Simulation summary

compound & symmetry & method & result \\
\hline
KNiPaS₃ & Cmcm & DFT (r2SCAN) & principal EFG component V_zz at the K site -0.92 ×10²¹ V/m²; η of the EFG at K 0.10; absolute value of eQV_zz/h at the potassium nucleus 1.34 MHz; highest NQR transition frequency for K 0.671 MHz; principal EFG component V_zz at the Ni site 1.98 ×10²¹ V/m²; η of the EFG at Ni 0.15 \\
Na₂Al₂Si₃O₁₀·2H₂O & Fdd2 & DFT (r2SCAN) & principal EFG component V_zz at the Na site -0.69 ×10²¹ V/m²; η of the EFG at Na 0.71; absolute value of eQV_zz/h at the sodium nucleus 1.73 MHz; highest NQR transition frequency for Na 0.936 MHz; principal EFG component V_zz at the Al site 0.41 ×10²¹ V/m²; η of the EFG at Al 0.39 \\